{"compound": "rhombohedral Tl2Ga2Se3Te", "space_group": "R3m", "system": "+2.4% isotropic strain within the (0001) plane", "method": "rVV10", "lowest optical-branch frequency at the BZ center (negative for an imaginary mode) [cm^-1]": 17.51}
{"compound": "orthorhombic Ba3O2(AsO4)", "space_group": "Cmc2_1", "method": "DFT-r2SCAN", "m_e* [m_e]": 1.10}
{"compound": "trigonal Ba7In13", "space_group": "P-3m1", "method": "DFT-r2SCAN", "shortest In–In distance [Å]": 3.01, "NN Ba–In separation [Å]": 3.50}
{"compound": "(001) monoclinic Mg2IrZn2 surface", "space_group": "C2/c", "system": "slab thickness = 13.2 Å", "method": "DFT-PBEsol", "work function [eV]": 3.76}
{"compound": "rhombohedral GaCoF6", "space_group": "R-3", "method": "HLE17", "N(E) within ~0.2 eV of E_F [states/eV per atom]": 0.959, "spin polarisation of the electronic states near the Fermi level [%]": -100, "maximum spin magnetic moment on a single atom [μB]": 3.097}
{"compound": "orthorhombic magnesium silicon nitride", "space_group": "Pna2_1", "system": "Al atom occupying a Si lattice site", "method": "r2SCAN with HSE06 band edges", "remark": "further charges may be stable", "number of singly occupied orbitals in the 0 charge state": 1, "number of singly occupied orbitals in the -1 charge state": 0.00}
{"compound": "tetragonal Mn3Ni7Ge2", "space_group": "I4/mmm", "method": "DFT-r2SCAN", "principal EFG component V_zz at the Ge site [×10²¹ V/m²]": 2.71, "asymmetry parameter of the electric field gradient at Ge": 0.00, "absolute value of the nuclear quadrupole coupling constant of germanium [MHz]": 12.9, "highest nuclear quadrupole resonance frequency of germanium [MHz]": 2.14}
{"compound": "monoclinic Y3Pt4Ga7", "space_group": "C2/m", "method": "DFT-r2SCAN", "unscreened Drude ħω_p [eV]": 3.74, "smallest principal value of unscreened ħω_p [eV]": 2.67, "lowest plasmon energy [eV]": 14.69, "−Re(ε)/Im(ε) at a wavelength of 633 nm": 0.35, "absorptance averaged over the solar spectrum in the opaque limit [%]": 36, "visible light transmittance of a 10 nm film [%]": 24}
{"compound": "tetragonal Ta4NiGe", "space_group": "P4/mcc", "method": "DFT-r2SCAN", "mean Bader basin volume V_Bader of Ta [Å3]": 16.4, "mean Bader basin volume V_Bader of Ni [Å3]": 14.1, "mean Bader basin volume V_Bader of Ge [Å3]": 17.2}
{"compound": "tetragonal TiNi3Al2", "space_group": "P4/mmm", "method": "DFT-r2SCAN", "enthalpy of formation [eV atom⁻¹]": -0.58}
{"compound": "Zr2GeAs", "space_group": "R-3m", "method": "DFT-r2SCAN", "asymmetry parameter of the electric field gradient at As": 0.00, "absolute value of the nuclear quadrupole coupling constant of arsenic [MHz]": 1.79, "highest nuclear quadrupole resonance frequency of arsenic [MHz]": 0.897}
{"compound": "w-aluminum nitride", "system": "Hf atom occupying an Al lattice site paired with a Hf atom occupying an Al lattice site", "method": "DFT-r2SCAN", "binding energy E_b (isolated defects minus complex) for (Hf_Al-Hf_Al)^•• formed from Hf_Al^• + Hf_Al^• [eV]": -0.56, "binding energy E_b (isolated defects minus complex) for (Hf_Al-Hf_Al)^• formed from Hf_Al^× + Hf_Al^• [eV]": 0.75, "binding energy E_b (isolated defects minus complex) for (Hf_Al-Hf_Al)^× formed from Hf_Al^× + Hf_Al^× [eV]": 1.24, "binding energy E_b (isolated defects minus complex) for (Hf_Al-Hf_Al)′ formed from Hf_Al′ + Hf_Al^× [eV]": 1.62, "binding energy E_b (isolated defects minus complex) for (Hf_Al-Hf_Al)′′ formed from Hf_Al′ + Hf_Al′ [eV]": 1.43}